Simulation summary

r2SCAN+D4 run on AlOI (aluminum oxide iodide) in Pmmn, no. 59 finished: conventional cell volume = 115.6 Å³, number of atoms in the cell = 6, volume per atom = 19.26 Å³
PBE run on MgCd5O6 in Cm finished: unit cell volume (24 atoms) = 388.7 Å³, volume per atom = 16.20 Å³
PBE+U run on Li₂SnV₃O₈ in Cc, no. 9 finished: conventional cell volume = 609.3 Å³, number of formula units Z = 4
HSE06 run on Cs2TlSb in Fm-3m finished: unit cell volume = 730.9 Å³, number of formula units Z = 4